1. PbSr3F8 [No. 65]: PET-MAD-S 1.6 (machine-learned potential) volume of the conventional unit cell (24 atoms) 395.8 Å³
2. Cd2ZnS2Te [P3m1]: Stillinger-Weber (force field) volume of the conventional unit cell 154.4 Å³, number of atoms in the cell 6
3. Ir3ScSi7 [No. 167]: r2SCAN volume of the conventional unit cell (hexagonal axes) 975.5 Å³, number of atoms in the cell 66
4. Mn2CaAs2 [No. 164]: r2SCAN volume of the conventional unit cell (5 atoms) 107.7 Å³
5. cobalt digermanide [No. 189]: PET-OMat-S (machine-learned potential) volume of the conventional unit cell (Z = 3) 130.1 Å³, volume per atom 14.45 Å³
6. KCuP [P63/mmc]: r2SCAN volume of the conventional unit cell 135.4 Å³, number of atoms in the cell 6
7. WTaSi2C4 [No. 156]: r2SCAN+SOC volume of the conventional unit cell (8 atoms) 94.72 Å³, volume per atom 11.84 Å³
8. V6PtHgBa10O24 [No. 174]: r2SCAN+U volume of the conventional unit cell (42 atoms) 790.4 Å³
9. Al4Ni2CoRu [No. 166]: PET-OMat-S (machine-learned potential) volume of the conventional unit cell (hexagonal axes) 296.4 Å³, number of atoms in the cell 24, volume per atom 12.35 Å³
10. HfTiTa2Ge2 [I4mm]: HSE06 volume of the conventional unit cell 211.8 Å³, number of formula units Z 2, volume per atom 17.65 Å³
11. SnSi2 [No. 156]: PBEsol volume of the conventional unit cell (6 atoms) 147.1 Å³
12. CuTlO [No. 63]: LDA volume of the conventional unit cell (Z = 4) 197.3 Å³
13. MoW3O12 [No. 8]: PBEsol volume of the conventional unit cell 446.6 Å³, number of formula units Z 2
14. Y5In [P4/mmm]: HISS volume of the conventional unit cell (6 atoms) 192.3 Å³
15. Ir2Fe2Li5O10 [No. 5]: PBE+U volume of the conventional unit cell 380.4 Å³, number of formula units Z 2
16. Rb4Au2BrCl [P2/m]: r2SCAN+rVV10 volume of the conventional unit cell 311.2 Å³, number of formula units Z 1